Simulation summary

Zn2AlO2N (space group Cmc21), Co on Zn's site; HSE06; E(0/+) - E_VBM 0.80 eV; E_CBM - E(0/+) 2.51 eV
Ba1 Ge3 Pd5 (space group Cmcm); r²SCAN; unscreened free-electron (Drude) plasma energy 3.16 eV; lowest principal unscreened plasma frequency 2.77 eV; lowest plasmon frequency 12.15 eV; plasmonic FOM (−Re ε/Im ε) at 633 nm 0.18; solar absorptance of an opaque sample 41 %; daylight transmittance of a 10 nm film 29 %
berlinite (aluminum phosphate) (space group P3121), N dopant on an O site, on the 6c site with fractional coordinates (0.16, 0.74, 0.78); r²SCAN with HSE06 band edges; luminescence band width at 300 K for capture of an electron by the defect with charge 0 0.87 eV
Sn2(OH)2Cl6·5H2O (space group C2/c); r²SCAN+rVV10; average electron effective mass 0.80 mₑ
ErCuP2 (space group Pnma); r²SCAN; shear modulus G 69.6 GPa; Young's modulus E 172 GPa; Poisson's coefficient ν 0.24; calculated density 7.34 g/cm^3; bulk modulus −V(∂P/∂V) 109 GPa; elastic anisotropy (universal index) 0.04
w-aluminum nitride, H interstitial paired with a Be dopant on an Al site; HSE06; association energy for p-type limit, EF = Ev (> 0 is attractive) 0.92 eV; association energy for EF = Ev + Eg/2 (> 0 is attractive) 1.93 eV; association energy for n-type limit, EF = Ec (> 0 is attractive) -0.48 eV; association energy for neutral defects (> 0 is attractive) 4.99 eV
B1 In1 Ti3 (space group Pm-3m); r²SCAN; absolute value of eQV_zz/h at the indium nucleus 3.11 MHz; highest nuclear quadrupole resonance frequency of indium 0.519 MHz; boron electric field gradient (Vzz) -0.03 ×10²¹ V/m²
Mg2AsPO7 (space group Cm), holes; HSE06+SOC; thermopower S with 1e+18 carriers/cm³ at 300 K 672 uV/K; thermopower S with 1e+19 carriers/cm³ at 300 K 474 uV/K; thermopower S with 1e+20 carriers/cm³ at 300 K 280 uV/K; thermopower S with 1e+21 carriers/cm³ at 300 K 109 uV/K